When Al5 Fe2 La1 (Immm, #71) is calculated with r²SCAN, the energy of formation is -0.29 eV per atom.
We ran r²SCAN on BaRuZnGa2 (P4/mmm) and found that its daylight through a 10 nm film is 31 %, its width of hyperbolic range is 0.00 eV and its mean interband ε2 from 800 to 2500 nm is 1.6.
We ran r²SCAN on Ca1 Ga3 Pd4 Sr2 (P-4m2, #115) and found that its volume is 21.5 Å³ per atom.
When Ga2 In1 (I4/mmm, #139) is calculated with r²SCAN, the unscreened plasma energy of free electrons is 10.83 eV, the least unscreened plasma energy over polarisations is 9.65 eV, the lowest plasmon is 12.51 eV, the plasmonic quality −ε1/ε2 at 633 nm is 2.8, the sunlight absorbed by an opaque piece is 9 % and the daylight through a 10 nm film is 10 %.